{"compound": "CaIrF5", "space_group": "C2/c", "method": "r2SCAN", "mean Bader charge (Ca) [e]": 1.71, "mean Bader charge (Ir) [e]": 1.78, "mean Bader charge (F) [e]": -0.70}
{"compound": "La2Au6Sn", "space_group": "P-3m1", "method": "r2SCAN", "absorption of a small sphere in water (400 to 700 nm) [μm²/μm³]": 23, "absorption of a small sphere in water (700 to 1350 nm) [μm²/μm³]": 4.9}
{"compound": "Sr₂Pd₅Ga₄", "space_group": "Fmmm, orthorhombic", "method": "r2SCAN", "remark": "metallic, and in good metals electrons carry most of the heat", "bulk over shear modulus": 2.50, "longitudinal sound speed [km/s]": 4.22, "transverse sound speed [km/s]": 2.16, "mean sound speed [km/s]": 2.42, "Debye temperature [K]": 266, "minimum lattice thermal conductivity [W/(m K)]": 0.65}
{"compound": "inverse spinel NiFe2O4", "space_group": "Imma", "method": "r2SCAN+U", "calculated band gap [eV]": 1.70}
{"compound": "LaOs₂Si₂(103) slab", "space_group": "I4/mmm, tetragonal", "system": "Os termination above Si", "method": "r2SCAN", "tensile surface stress averaged over directions [N/m]": 0.8}
{"compound": "MgSc₂SiN₄", "space_group": "I4̄2m, tetragonal", "system": "constrained to the MgGa₂SiN₄ lattice", "method": "r2SCAN+D3(BJ)-ATM", "remark": "without LO-TO splitting", "highest zone-center phonon [cm⁻¹]": 892}
{"compound": "CaMgIrSn", "space_group": "Cmc2₁, orthorhombic", "method": "r2SCAN", "interband ε2 (0.5 eV)": 34, "interband ε2 (0.75 eV)": 35, "interband ε2 (1 eV)": 35, "interband ε2 (1.25 eV)": 28, "interband ε2 (1.5 eV)": 20, "interband ε2 (2 eV)": 11}
{"compound": "UMn₄P₂", "space_group": "P4₂/mnm, tetragonal", "method": "r2SCAN", "mean Bader basin volume (U) [Å³]": 20.1, "mean Bader basin volume (Mn) [Å³]": 12.3, "mean Bader basin volume (P) [Å³]": 18.1}
{"compound": "PuPdSi3", "space_group": "I4mm", "method": "r2SCAN", "volume [Å³ per atom]": 17.4}
{"compound": "tetragonal scheelite bismuth vanadium tetraoxide", "experiment": "BiVO4 (pucherite, Pbcn): density = 6.63 g/cm³ (calculated from unit cell, X-ray)", "method": "r2SCANh", "calculated least direct gap [eV]": 3.25, "density [g/cm³]": 7.11, "energy above competing phases [meV/atom]": -61}
{"compound": "Sc6Bi2As", "space_group": "P-62m", "method": "r2SCAN", "remark": "metallic, and in good metals electrons carry most of the heat", "bulk over shear modulus": 1.56, "longitudinal sound speed [km/s]": 4.84, "transverse sound speed [km/s]": 2.85, "mean sound speed [km/s]": 3.16, "Debye temperature [K]": 331, "minimum lattice thermal conductivity [W/(m K)]": 0.73}
{"compound": "ordered Rb₀.₅K₀.₅LiSe", "space_group": "P4mm, tetragonal", "method": "HSE06", "calculated least direct gap [eV]": 3.49, "calculated band gap with spin-orbit coupling [eV]": 3.31, "calculated least direct gap with spin-orbit coupling [eV]": 3.36}
{"compound": "calcium sulfhydrate", "space_group": "P3̄m1, trigonal", "method": "r2SCAN+rVV10", "electron density of states mass [m_e]": 1.6, "effective density of conduction states at 300 K [per cm³]": 5e+19, "distance to the next conduction band [eV]": 1.76, "hole mass [m_e]": 1.3, "hole density of states mass [m_e]": 2.7, "effective density of valence states at 300 K [per cm³]": 1.1e+20}
{"compound": "MgAu₄Al₃", "space_group": "I4/mmm, tetragonal", "method": "r2SCAN", "electrons per atom (filled shells, Au 5d)": 9.6, "band centre from the Fermi level (filled shells, Au 5d) [eV]": -5.90, "electrons per atom (filled shells, Al 3p)": 2.6, "band centre from the Fermi level (filled shells, Al 3p) [eV]": -4.83}
{"compound": "FrRu₂O₈", "space_group": "R3̄m, rhombohedral", "method": "r2SCAN", "interband ε2 (3 eV)": 0.93, "interband ε2 (5 eV)": 0.13}
{"compound": "ZnTlF₆", "space_group": "P1̄, triclinic", "method": "HSE06+D3(BJ)", "density of states within about 0.2 eV of the Fermi level [states/eV per atom]": 0.335}
{"compound": "RuIn₂", "space_group": "P4/mmm, tetragonal", "method": "SCAN+rVV10", "density of states within about 0.4 eV of the Fermi level [states/eV per atom]": 0.446}
{"compound": "Mg₅Pd(101) slab", "space_group": "P4/mmm, tetragonal", "system": "t_film = 12.4 Å", "method": "PBEsol", "work function [eV]": 3.57}
{"compound": "Zr₂Pt₉Ge", "space_group": "P4/mmm, tetragonal", "method": "r2SCAN", "resistivity times mean free path along worst axis [×10⁻¹⁶ Ω m²]": 64.0}
{"compound": "C15 LaPt₂", "space_group": "Fd3̄m, cubic", "method": "r2SCAN", "shear modulus [GPa]": 65, "Young's modulus [GPa]": 171}
{"compound": "Sc3Ni4Ge4", "space_group": "Immm", "method": "r2SCAN", "unscreened plasma energy of free electrons [eV]": 2.69, "least unscreened plasma energy over polarisations [eV]": 2.11, "lowest plasmon [eV]": 17.06, "sunlight absorbed by an opaque piece [%]": 49, "daylight through a 10 nm film [%]": 22, "width of hyperbolic range [eV]": 0.00}
{"compound": "Ta₂Ru(101) slab", "space_group": "P4/mmm, tetragonal", "system": "t_film = 12.1 Å", "method": "AM05", "remark": "doubtful: it includes the strain energy of another functional's geometry", "surface energy [J/m²]": 3.30}
{"compound": "neon", "space_group": "Fm3̄m, cubic", "experiment": "Ne (fcc, Fm-3m): cohesive energy = 0.02 eV per atom (low temperature); Ne (solid, Fm-3m): density = 1.43 g/cm³", "method": "r2SCAN+rVV10", "energy above hull [meV/atom]": 0.0, "cohesive energy [eV/atom]": 0.070, "density [g/cm³]": 2.06}
{"compound": "Ni4Si3", "space_group": "Cmcm", "method": "r2SCAN", "formation energy [eV per atom]": -0.42}